{"formula": "V6CN5", "sg": "P2/m", "case": "+2% isotropic strain within the (001) plane", "xc": "DFT (r2SCAN)", "density of states within about 0.4 eV of the Fermi level [states/eV per atom]": 0.811, "energy relative to the unstrained cell [meV/atom]": 12.78, "mean in-plane stress, positive in tension [GPa]": 11.23}
{"formula": "TiSe2", "case": "two-dimensional structure", "xc": "DFT (r2SCAN)", "density of states within about 0.4 eV of the Fermi level [states/eV per atom]": 0.317}
{"formula": "LiCu", "sg": "P4/mmm", "xc": "AM05", "density of states within about 0.4 eV of the Fermi level [states/eV per atom]": 0.323}
{"formula": "Ta2NbN3", "sg": "P-62c", "xc": "DFT (LDA)", "density of states within about 0.4 eV of the Fermi level [states/eV per atom]": 0.114}
{"formula": "ordered Zr0.5Ti0.5N", "sg": "P4/mmm", "case": "1:1 superlattice", "xc": "DFT (PBEsol)", "density of states within about 0.4 eV of the Fermi level [states/eV per atom]": 0.407, "Drude plasma energy (mean over directions) [eV]": 7.840, "Drude plasma energy (in the basal plane) [eV]": 7.826, "Drude plasma energy (along c) [eV]": 7.869, "resistivity times mean free path, ρλ (mean over directions) [10⁻¹⁶ Ω m²]": 6.375, "resistivity times mean free path, ρλ (in the basal plane) [10⁻¹⁶ Ω m²]": 6.441}
{"formula": "ordered VSSe0.5Te0.5", "sg": "P3m1", "case": "neutral vanadium-site vacancy (next to 6 S), 36 atoms/cell", "xc": "DFT (LDA)", "density of states within about 0.4 eV of the Fermi level [states/eV per atom]": 0.617, "spin polarisation near the Fermi level [%]": -14.09, "net spin moment of the cell [μB]": 6.975, "largest spin moment on one atom [μB]": 0.786}
{"formula": "TaWS3Se", "sg": "P3m1", "case": "bismuth replacing selenium (next to 3 W), 1/6 substitution", "xc": "rev-vdW-DF2", "density of states within about 0.4 eV of the Fermi level [states/eV per atom]": 0.468}
{"formula": "TaV2B6", "sg": "R-3m", "xc": "DFT (PBEsol)", "density of states within about 0.4 eV of the Fermi level [states/eV per atom]": 0.426, "shear modulus (Hill average) [GPa]": 232.2, "Young's modulus (Hill average) [GPa]": 554.8, "highest zone-centre vibration of the computed cell [cm⁻¹]": 930.4, "energy of mixing from TaB2 and VB2 in the P6/mmm structure [meV/atom]": 21.68, "Poisson's ratio (Hill average)": 0.194}